{"compound": "a-Si–Ca–Mg–B–O–N (26.1 at.% Si, 8 at.% Ca, 6.6 at.% Mg, 3.5 at.% B, 23.4 at.% O and 32.4 at.% N)", "method": "r²SCAN", "remark": "a learned potential made the glass", "zero-frequency dielectric constant": 9.716}
{"compound": "a-Si–Ba–O–N (31.2 at.% Si, 10.9 at.% Ba, 27.2 at.% O and 30.7 at.% N)", "method": "r²SCAN", "remark": "a learned potential made the glass", "zero-frequency dielectric constant": 10.998}
{"compound": "amorphous Ge39S61", "method": "r²SCAN", "remark": "a learned potential made the glass", "zero-frequency dielectric constant": 10.164}
{"compound": "a-Si–Zr–Al–O (24.9 at.% Si, 7.1 at.% Zr, 1.7 at.% Al and 66.4 at.% O)", "method": "r²SCAN", "remark": "a learned potential made the glass", "zero-frequency dielectric constant": 6.016}
{"compound": "amorphous Hf76Al24 oxide", "method": "r²SCAN", "remark": "a learned potential made the glass", "zero-frequency dielectric constant": 15.751}
{"compound": "a-Zn–Sn–W–O (17.2 at.% Zn, 12.1 at.% Sn, 7.3 at.% W and 63.4 at.% O)", "method": "r²SCAN", "remark": "a learned potential made the glass", "zero-frequency dielectric constant": 14.2}